Simulation summary

Compound, Space group, Functional, Result
Cu4 Pt1 Zr1, F-43m, r2SCAN+rVV10, unit-cell volume (Z = 4) 318.2 Å³
monoclinic Ba₂TiO₄, -, B3LYP, volume of the conventional unit cell (Z = 4) 516.6 Å³
ZrCu4Mg, F-43m, PET-OMat-S (machine-learned potential), cell volume (Z = 4) 350.0 Å³; volume per atom 14.58 Å³
As1 In3 Te3, Pmm2, HSE06, cell volume V (7 atoms) 241.5 Å³
orthorhombic PdS2, Pbca, optB86b-vdW, cell volume V (12 atoms) 229.2 Å³; volume per atom 19.10 Å³
2H-CuInO2, P63/mmc, PET-OMat-S (machine-learned potential), unit cell volume (Z = 2) 113.9 Å³
TaNb3B2C2, Cm, PET-OMat-S (machine-learned potential), volume of the conventional unit cell 177.3 Å³; number of formula units Z 2
Ba1 O9 Sr2 Ti3, P-3m1, MACE-MPA-0+D3(BJ) (machine-learned potential), volume of the conventional unit cell 184.6 Å³; number of atoms in the cell 15; volume per atom 12.31 Å³
rock-salt PbSe, Fm-3m, PBE, conventional cell volume (8 atoms) 240.3 Å³; volume per atom 30.03 Å³
Ca1 F4 Pb1, P4/mmm, PBEsol, unit cell volume (6 atoms) 90.99 Å³
Ti5Hg2C3, R-3m, r2SCAN, "unit cell volume (hexagonal axes, 30 atoms) 414.0 Å³; volume per atom 13.80 Å³"
Al2 Mg2 Se1 Te4, P-3m1, vdW-DF, volume of the conventional unit cell (Z = 1) 279.0 Å³